Simulation summary

MgZn₂O₃ (Cc) by r2SCAN meta-GGA => field gradient Vzz (Mg) -0.145 ×10²¹ V/m², field gradient's asymmetry (Mg) 0.59, quadrupole coupling size (Mg) 0.696 MHz, highest NQR line (Mg) 0.197 MHz
KCe₂Se₄ (Imma) by r2SCAN+rVV10 => field gradient Vzz (K) 0.54 ×10²¹ V/m², field gradient's asymmetry (K) 0.19, quadrupole coupling size (K) 0.790 MHz, highest NQR line (K) 0.397 MHz
RaGa(BO₃)F₂ (P6₃/m) by r2SCAN meta-GGA => field gradient Vzz (Ra) 1.15 ×10²¹ V/m², field gradient's asymmetry (Ra) 0.00, field gradient Vzz (Ga) 6.12 ×10²¹ V/m², field gradient's asymmetry (Ga) 0.00, quadrupole coupling size (Ga) 25.3 MHz, highest NQR line (Ga) 12.6 MHz
La₂Zn₅In (Cmcm) by r2SCAN meta-GGA => field gradient Vzz (In) 0.84 ×10²¹ V/m², field gradient's asymmetry (In) 0.18, quadrupole coupling size (In) 15.7 MHz, highest NQR line (In) 2.61 MHz
MgAg5 (Amm2) by r2SCAN meta-GGA => field gradient Vzz (Mg) 0.06 ×10²¹ V/m², field gradient's asymmetry (Mg) 0.79, quadrupole coupling size (Mg) 0.301 MHz, highest NQR line (Mg) 0.083 MHz
FePt₄CuGa₂ (P4/mmm) by r2SCAN meta-GGA => field gradient Vzz (Fe) 0.55 ×10²¹ V/m², field gradient's asymmetry (Fe) 0.00, field gradient Vzz (Cu) 1.11 ×10²¹ V/m², field gradient's asymmetry (Cu) 0.00, quadrupole coupling size (Cu) 5.88 MHz, highest NQR line (Cu) 2.94 MHz
Cs₂LaNdSe₄ (P2/m) by r2SCAN+rVV10 => field gradient Vzz (La) 4.33 ×10²¹ V/m², field gradient's asymmetry (La) 0.07, quadrupole coupling size (La) 21.6 MHz, highest NQR line (La) 4.62 MHz
C₁₄H₁₀BrNO₂ (Cc) by r2SCAN+rVV10 => field gradient Vzz (N) -9.96 ×10²¹ V/m², field gradient's asymmetry (N) 0.28, quadrupole coupling size (N) 4.92 MHz, highest NQR line (N) 4.04 MHz, field gradient Vzz (Br) 74.2 ×10²¹ V/m², field gradient's asymmetry (Br) 0.10
Sc6BiSb2Te3 (C2/m) by r2SCAN+rVV10 => field gradient Vzz (Bi) 1.77 ×10²¹ V/m², field gradient's asymmetry (Bi) 0.18, quadrupole coupling size (Bi) 18.1 MHz, highest NQR line (Bi) 3.01 MHz, field gradient Vzz (Sb) 0.50 ×10²¹ V/m², field gradient's asymmetry (Sb) 0.44
CsAs₄O₆Br (P6/mmm) by r2SCAN+rVV10 => field gradient Vzz (Br) 0.65 ×10²¹ V/m², field gradient's asymmetry (Br) 0.00, quadrupole coupling size (Br) 4.85 MHz, highest NQR line (Br) 2.43 MHz
PdAu8Sn2 (Immm) by r2SCAN meta-GGA => field gradient Vzz (Pd) -1.39 ×10²¹ V/m², field gradient's asymmetry (Pd) 0.22, quadrupole coupling size (Pd) 22.2 MHz, highest NQR line (Pd) 6.60 MHz, field gradient Vzz (Sn) -4.07 ×10²¹ V/m², field gradient's asymmetry (Sn) 0.40
Sr₂GeSe₄ (P2₁) by r2SCAN+rVV10 => field gradient Vzz (Ge) -1.34 ×10²¹ V/m², field gradient's asymmetry (Ge) 0.65, quadrupole coupling size (Ge) 6.35 MHz, highest NQR line (Ge) 1.02 MHz
dimanganese phosphide (P4/nmm) by r2SCAN meta-GGA => field gradient Vzz (P) -2.80 ×10²¹ V/m², field gradient's asymmetry (P) 0.00
Ba₃SbBO₃ (P6₃/mmc) by r2SCAN+rVV10 => field gradient Vzz (Sb) -0.051 ×10²¹ V/m², field gradient's asymmetry (Sb) 0.00, quadrupole coupling size (Sb) 0.669 MHz, highest NQR line (Sb) 0.201 MHz, field gradient Vzz (B) 2.67 ×10²¹ V/m², field gradient's asymmetry (B) 0.00
Zn₂OSe (I-42d) by r2SCAN meta-GGA => field gradient Vzz (Zn) -3.87 ×10²¹ V/m², field gradient's asymmetry (Zn) 0.38, quadrupole coupling size (Zn) 11.4 MHz, highest NQR line (Zn) 3.34 MHz, field gradient Vzz (O) 2.66 ×10²¹ V/m², field gradient's asymmetry (O) 0.00
ScZrFeSi₂ (C2/m) by r2SCAN meta-GGA => field gradient Vzz (Sc) -1.34 ×10²¹ V/m², field gradient's asymmetry (Sc) 0.72, quadrupole coupling size (Sc) 7.14 MHz, highest NQR line (Sc) 1.44 MHz, field gradient Vzz (Zr) -2.37 ×10²¹ V/m², field gradient's asymmetry (Zr) 0.73
Bi₂CdNpO₈ (Cmmm) by r2SCAN meta-GGA => field gradient Vzz (Bi) -20.4 ×10²¹ V/m², field gradient's asymmetry (Bi) 0.01, quadrupole coupling size (Bi) 208 MHz, highest NQR line (Bi) 34.7 MHz, field gradient Vzz (Cd) -12.1 ×10²¹ V/m², field gradient's asymmetry (Cd) 0.80
LaMg₃Pd₂ (P6/mmm) by r2SCAN meta-GGA => field gradient Vzz (Pd) 6.57 ×10²¹ V/m², field gradient's asymmetry (Pd) 0.54, quadrupole coupling size (Pd) 105 MHz, highest NQR line (Pd) 29.9 MHz
Zn(H₂SO₄)₂(HSO₄)₂ (P2₁/c) by r2SCAN+rVV10 => field gradient Vzz (Zn) 1.61 ×10²¹ V/m², field gradient's asymmetry (Zn) 0.64, quadrupole coupling size (Zn) 4.74 MHz, highest NQR line (Zn) 1.33 MHz
Na₃Sc₃ZrSe₈ (R-3m) by r2SCAN meta-GGA => field gradient Vzz (Na) -0.24 ×10²¹ V/m², field gradient's asymmetry (Na) 0.38, quadrupole coupling size (Na) 0.609 MHz, highest NQR line (Na) 0.312 MHz, field gradient Vzz (Sc) -0.21 ×10²¹ V/m², field gradient's asymmetry (Sc) 0.87
VFeAlC (P-3m1) by r2SCAN meta-GGA => field gradient Vzz (V) 1.45 ×10²¹ V/m², field gradient's asymmetry (V) 0.00, quadrupole coupling size (V) 1.82 MHz, highest NQR line (V) 0.391 MHz, field gradient Vzz (Fe) -2.02 ×10²¹ V/m², field gradient's asymmetry (Fe) 0.00
TlPSe₂S (Immm) by r2SCAN+rVV10 => field gradient Vzz (Tl) -1.49 ×10²¹ V/m², field gradient's asymmetry (Tl) 0.09, field gradient Vzz (P) -3.93 ×10²¹ V/m², field gradient's asymmetry (P) 0.56, field gradient Vzz (Se) 44.7 ×10²¹ V/m², field gradient's asymmetry (Se) 0.07
Cs₂IrBr₂F₄ (I4/mmm) by r2SCAN+rVV10 => field gradient Vzz (Cs) 9.31 ×10²¹ V/m², field gradient's asymmetry (Cs) 0.00, quadrupole coupling size (Cs) 0.772 MHz, highest NQR line (Cs) 0.165 MHz, field gradient Vzz (Br) 45.8 ×10²¹ V/m², field gradient's asymmetry (Br) 0.00
C₁₄H₁₀F₂N₂O₂ (P2₁/c) by r2SCAN+rVV10 => field gradient Vzz (O) -14.5 ×10²¹ V/m², field gradient's asymmetry (O) 0.42, quadrupole coupling size (O) 8.95 MHz, highest NQR line (O) 2.60 MHz, field gradient Vzz (N) -9.25 ×10²¹ V/m², field gradient's asymmetry (N) 0.90
LaCe₂UO₈ (Pmmm) by r2SCAN+U => field gradient Vzz (La) -1.58 ×10²¹ V/m², field gradient's asymmetry (La) 0.24, quadrupole coupling size (La) 7.87 MHz, highest NQR line (La) 1.68 MHz
Sc7GeS5 (Cmcm) by r2SCAN meta-GGA => field gradient Vzz (Ge) 6.39 ×10²¹ V/m², field gradient's asymmetry (Ge) 0.92, quadrupole coupling size (Ge) 30.3 MHz, highest NQR line (Ge) 4.69 MHz
FrAuPuSe3 (Cmcm) by r2SCAN+rVV10 => field gradient Vzz (Fr) 15.8 ×10²¹ V/m², field gradient's asymmetry (Fr) 0.51
C15H15NO8 (P-1) by r2SCAN+rVV10 => field gradient Vzz (N) -2.55 ×10²¹ V/m², field gradient's asymmetry (N) 0.01, quadrupole coupling size (N) 1.26 MHz, highest NQR line (N) 0.950 MHz
TlZnRuF₆ (Imma) by r2SCAN meta-GGA => field gradient Vzz (Ru) -22.2 ×10²¹ V/m², field gradient's asymmetry (Ru) 0.27, quadrupole coupling size (Ru) 247 MHz, highest NQR line (Ru) 73.0 MHz
Ba₆AsN₂Br₃ (C2/m) by r2SCAN+rVV10 => field gradient Vzz (As) 3.77 ×10²¹ V/m², field gradient's asymmetry (As) 0.03, quadrupole coupling size (As) 28.3 MHz, highest NQR line (As) 14.2 MHz, field gradient Vzz (N) 0.46 ×10²¹ V/m², field gradient's asymmetry (N) 0.10
NiIrB (Fdd2) by r2SCAN meta-GGA => field gradient Vzz (Ni) -2.24 ×10²¹ V/m², field gradient's asymmetry (Ni) 0.67, quadrupole coupling size (Ni) 8.77 MHz, highest NQR line (Ni) 4.70 MHz, field gradient Vzz (B) -0.95 ×10²¹ V/m², field gradient's asymmetry (B) 0.69
KRhP₄O₁₂ (C2/m) by r2SCAN meta-GGA => field gradient Vzz (K) 1.54 ×10²¹ V/m², field gradient's asymmetry (K) 0.96, quadrupole coupling size (K) 2.24 MHz, highest NQR line (K) 1.28 MHz, field gradient Vzz (Rh) 3.58 ×10²¹ V/m², field gradient's asymmetry (Rh) 0.21